Calculated properties

* tetragonal thallium palladium chloride (Tl2PdCl4) [P4/mmm]: MACE-MPA-0 (machine-learned potential) conventional cell volume (7 atoms) 235.0 Å³
* Al3In [I4/mmm]: PET-MAD-S 1.6 (machine-learned potential) conventional cell volume (8 atoms) 146.0 Å³
* ThSnCl8 [C2]: r2SCAN+rVV10 conventional cell volume (20 atoms) 525.8 Å³
* monoclinic aluminum titanium oxide (Al2Ti2O7) [Cm]: DFT-r2SCAN conventional cell volume 460.7 Å³, number of atoms in the cell 44
* tetragonal intermetallic Co2CuSn [P4/mmm]: MACE-MPA-0 (machine-learned potential) conventional cell volume (Z = 1) 52.52 Å³, volume per atom 13.13 Å³
* orthorhombic magnesium zinc oxide (MgZn2O3) [Immm]: MACE-MPA-0 (machine-learned potential) conventional cell volume 120.0 Å³, number of atoms in the cell 12, volume per atom 10.00 Å³
* rhombohedral S1 Sb1 Ti2 [R3m]: HSE12s+SOC conventional cell volume (hexagonal axes) 207.2 Å³, number of formula units Z 3
* rhombohedral sodium barium niobium oxide (NaBa3NbO6) [R-3c]: r2SCANh conventional cell volume (hexagonal axes, Z = 6) 1088 Å³
* monoclinic platinum lead phosphide (Pt4PbP6) [C2/c]: DFT-r2SCAN conventional cell volume 756.4 Å³, number of atoms in the cell 44
* monoclinic uranium tin telluride (USnTe4) [P2/m]: r2SCAN+rVV10 conventional cell volume (Z = 1) 209.9 Å³, volume per atom 34.98 Å³
* delafossite copper scandium oxide [R-3m]: MACE-MPA-0 (machine-learned potential) conventional cell volume (hexagonal axes, 12 atoms) 157.4 Å³
* LiPbGaF6 [P-31c]: PBE0 conventional cell volume (Z = 2) 247.9 Å³